Simulation summary

Task: estimate the GGA-PBEsol result for Hf at the Ti position in C15 Co2Ti (1/8 substitution).
Answer: density of states within about 0.4 eV of the Fermi energy 1.377 states/eV per atom

Task: estimate the LDA result for monoclinic CuGeP3Si in Cm (Cm-type order, 57% pairs of dissimilar atoms).
Answer: density of states within about 0.4 eV of the Fermi energy 0.214 states/eV per atom

Q: What does r²SCAN give for monoclinic Au4Ge3SiY4 in Cm (-2.4% biaxial strain parallel to (010))?
A: The density of states within about 0.4 eV of the Fermi energy is 0.349 states/eV per atom, the strain energy is 11.57 meV atom⁻¹ and the mean biaxial stress (tension positive) is -3.917 GPa.

Q: What does r²SCAN give for trigonal AsGa2In4N5 in P3m1?
A: The density of states within about 0.4 eV of the Fermi energy is 0.110 states/eV per atom.

Q: What does r²SCAN give for Nb4Ni4SiGe3 in I4mm (+1.5% uniaxial strain along [110])?
A: The density of states within about 0.4 eV of the Fermi energy is 0.700 states/eV per atom, the strain energy is 1.863 meV atom⁻¹ and the uniaxial stress σ (positive in tension) is 2.673 GPa.

Q: What does GGA-PBEsol give for Sn2AsTeSe3 in C2?
A: The density of states within about 0.4 eV of the Fermi energy is 0.320 states/eV per atom.

Q: What does HSE06 give for Zr at the La position (next to 3 Rh) in rhombohedral CoLa8Rh3 in R-3m (1/16 substitution)?
A: The density of states within about 0.4 eV of the Fermi energy is 0.813 states/eV per atom.

Task: estimate the GGA-PBEsol result for Sr2Au2Ge3 in P21/m.
Answer: density of states within about 0.4 eV of the Fermi energy 0.341 states/eV per atom